DFT results

TiCuZn₂ (#216) / r2SCAN meta-GGA / average Bader charge of Ti: 1.29 e / average Bader charge of Cu: -0.70 e / average Bader charge of Zn: -0.29 e
MgHfO₃ (#148), at 300 K / r2SCAN meta-GGA / median phonon mean free path for heat conduction: 80 nm / median vg of heat-carrying phonons: 3.1 km/s / median lifetime of the phonons responsible for heat conduction: 21 ps
MgScCu2 (P4/mmm) / DFT-LDA / cell volume per atom: 15.3 Å3/atom
TmCuS₂ (#62) / r2SCAN meta-GGA / rms displacement u_rms of Tm along [100] at T = 298 K: 0.087 Å / rms displacement of Tm along the b axis at 298 K: 0.082 Å / rms vibrational amplitude of thulium in the c direction at 298 K: 0.092 Å / rms displacement u_rms of Cu along [100] at T = 298 K: 0.132 Å / rms displacement of Cu along the b axis at 298 K: 0.137 Å / rms vibrational amplitude of copper in the c direction at 298 K: 0.116 Å
IrGa3 (Imm2) / r2SCAN meta-GGA / calculated Eg (with SOC): 0.00 eV
Cs₄CaMg₃F₁₂ (#166), holes / r2SCAN with spin–orbit coupling (remark: The holes are so heavy that they may hop rather than move in bands, which the calculation assumes) / thermopower S with 1e+18 carriers/cm³ at 900 K: 891 μV K⁻¹ / thermopower S with 1e+19 carriers/cm³ at 900 K: 693 μV K⁻¹ / thermopower S with 1e+20 carriers/cm³ at 900 K: 494 μV K⁻¹ / thermopower S with 1e+21 carriers/cm³ at 900 K: 296 μV K⁻¹
ScRh₃C (#221) / r2SCAN meta-GGA / DOS(EF): 0.089 per eV per atom
BiNiPtO6 (P42nm) / r2SCAN+U / Bi 6s orbital occupancy per atom: 1.1 / occupied Bi 6s band center relative to the valence band maximum: -9.46 eV / Bi 6p orbital occupancy per atom: 1.1 / occupied Bi 6p band center relative to the valence band maximum: -4.89 eV / Ni 3d orbital occupancy per atom: 8.1 / occupied Ni 3d band center relative to the valence band maximum: -2.93 eV
BaCuZnSn (#160) / HSE03 (remark: without LO-TO splitting) / highest-frequency Γ mode without LO–TO splitting: 167 cm^-1
amorphous Hf₂₀.₆La₁₄.₉Zr₄.₈O₃₂.₂N₂₇.₄ / r2SCAN+rVV10 (remark: a learned potential made the glass) / harmonic vibrational heat capacity per unit mass at 100 K: 0.132 J/(g K) / harmonic vibrational heat capacity per unit mass at 150 K: 0.187 J/(g K) / harmonic vibrational heat capacity per unit mass at 200 K: 0.228 J/(g K) / harmonic vibrational heat capacity per unit mass at 250 K: 0.258 J/(g K) / harmonic vibrational heat capacity per unit mass at 300 K: 0.279 J/(g K) / harmonic vibrational heat capacity per unit mass at 400 K: 0.305 J/(g K)
CoRu₃ (#187), Ru 3d level, reference: ruthenium, in space group 194 / r2SCAN meta-GGA / BE relative to EF: 279.96 eV / ΔBE: -0.04 eV / initial-state CLS: -0.04 eV / core-level shift due to final-state effects: 0.00 eV
PtGe₂Te₂Se₂ (#12), conduction-band electrons / HSE06 with spin–orbit coupling / thermopower S with 1e+18 carriers/cm³ at 600 K: -319 μV K⁻¹ / thermopower S with 1e+19 carriers/cm³ at 600 K: -292 μV K⁻¹ / thermopower S with 1e+20 carriers/cm³ at 600 K: -177 μV K⁻¹ / thermopower S with 1e+21 carriers/cm³ at 600 K: -83 μV K⁻¹
TaRuP (#62) / r2SCAN with spin–orbit coupling (remark: The undoped crystal's own electrons and holes change the coefficient by 10 μV/K or more up to 10²¹ per cm³ at 300 K, up to 10²¹ at 600 K and up to 10²¹ at 900 K, and the second set's often at heavier doping and lower temperature too. Those values, of which some even have their sign reversed, hang on the overlap, and on giving electrons and holes the same relaxation time. r2SCAN can close a real gap. HSE06 gives these bands no gap) / ni at 300 K: 9.1e+20 per cm³ / ni at 600 K: 1e+21 per cm³ / ni at 900 K: 1.2e+21 per cm³
Sc₅Ru₃ (#193) / r2SCAN meta-GGA / bare intraband plasma frequency ħω_p: 2.66 eV / minimum unscreened plasma energy over polarizations: 2.20 eV / first (lowest) plasmon energy: 9.97 eV / total solar absorptance of an opaque surface: 41 % / visible light transmittance of a 10 nm film: 16 % / width of the energy range where the principal components of Re ε differ in sign: 0.00 eV
YbIrSi (#62) / r2SCAN meta-GGA / average Bader charge of Yb: 1.45 e / average Bader charge of Ir: -1.73 e / average Bader charge of Si: 0.28 e
Sr₂YNpO₆ (#14) / r2SCAN meta-GGA / closest Np–O contact distance: 2.13 Å / closest Y–O contact distance: 2.26 Å / closest Sr–O contact distance: 2.49 Å
Pt₃Ni₂ (#12) / PBEsol+DMFT / largest local d moment surviving at long times in the paramagnet: 0.350 μ_B / maximum equal-time d-shell moment: 1.061 μ_B / quasi-particle mass in units of the bare band mass: 1.574
C₂₀H₂₀N₂O₆ (#2) / r2SCAN+rVV10 / EFG Vzz (N): -6.97 ×10²¹ V/m² / nitrogen electric field gradient (EFG) asymmetry parameter: 0.06 / N quadrupolar coupling constant CQ (absolute value): 3.45 MHz / highest pure quadrupole resonance frequency of nitrogen: 2.63 MHz
Ti₂Nb₂In (#12) / r2SCAN meta-GGA / d ln μ/d ln V of the magnetic moment μ: 1.84
Sc₄Cu₂ZnAl (#166) / r2SCAN meta-GGA / rigidity modulus: 42.5 GPa / E-modulus: 110 GPa / Poisson coefficient: 0.29 / density: 4.59 g cm⁻³ / incompressibility K: 87.9 GPa / universal elastic anisotropy (AU): 1.4
Ca2AlSn (P21/m) / r2SCAN meta-GGA / closest Al–Sn contact distance: 2.76 Å / closest Ca–Al contact distance: 3.28 Å
Bi₆GaO₁₂ (#148) / r2SCAN meta-GGA / average Bader charge of Bi: 2.06 e / average Bader charge of Ga: 2.01 e / average Bader charge of O: -1.20 e
LaSc₂Zn₆ (#191) / r2SCAN meta-GGA / bare intraband plasma frequency ħω_p: 4.07 eV / minimum unscreened plasma energy over polarizations: 3.29 eV / first (lowest) plasmon energy: 12.99 eV / LSPR quality factor −ε′/ε″ (λ = 633 nm): 0.48 / total solar absorptance of an opaque surface: 38 % / visible light transmittance of a 10 nm film: 33 %
Zr2CuP (Amm2) / PET-OMat-S (machine-learned potential) / min. optical phonon freq. at Γ (imag. as negative): 136.4 cm^-1
Ga₂AlNP₂ (#44) / r2SCAN meta-GGA / min. optical phonon freq. at Γ (imag. as negative): 93.36 cm^-1 / average κL at 300 K: 31.07 W/(m K) / isotropic average of the lattice thermal conductivity tensor at 300 K in the absence of isotopic disorder: 31.83 W/(m K)
Mn₂(SO₄)₃ (#14) / r2SCAN+U / valence-band effective DOS at 300 K: 1.1e+20 per cm³ / separation of the two highest valence bands in the VBM spin channel: 0.00 eV / energy separation between the spin-up and spin-down valence-band maxima: 0.65 eV
largely disordered CdLa gate on amorphous zirconia / r2SCAN with HSE06 band edges (remark: a learned potential made the glass; doubtful) / p-type SBH: 4.396 eV
Ag₂BiScSe₄ (#10) / r2SCAN meta-GGA / closest Sc–Se contact distance: 2.77 Å / closest Ag–Se contact distance: 2.81 Å / closest Bi–Se contact distance: 2.91 Å
CsAuNpTe₃ (#63) / r2SCAN+rVV10 / EFG Vzz (Cs): 3.89 ×10²¹ V/m² / cesium electric field gradient (EFG) asymmetry parameter: 0.36 / Cs quadrupolar coupling constant CQ (absolute value): 0.323 MHz / highest pure quadrupole resonance frequency of cesium: 0.068 MHz
B3 BeTe / full matrix elements in PBEsol, on HSE06's bands / mobility of holes computed using the full matrix elements: 780 cm²/Vs
Nb₂AlC MAX phase / r2SCAN0 / cell volume per atom: 14.3 Å3/atom
WMoNi₁₄ (#123) / r2SCAN meta-GGA / magnetisation μ0M: 0.21 T / DOS spin polarization at EF: -69 %